compound & space group & method & result \\
\hline
rhombohedral Zn$_3$BeB$_6$O$_{13}$ & R3m & DFT-PBEsol & unit cell volume (hexagonal axes) 590.6 Å³; number of atoms in the cell 69 \\
La2Fe2Al & Cmmm & DFT-r2SCAN & unit cell volume (Z = 2) 230.9 Å³ \\